Computed values

We ran r2SCAN+rVV10 on TiAl(101) on ScN(001) (rock salt structure) and found that its interfacial distance is 1.58 Å. When Co(0001) in contact with La-terminated La2SiO5(010) (X1 oxyorthosilicate structure) is calculated with r2SCAN+rVV10, the interfacial distance is 1.61 Å.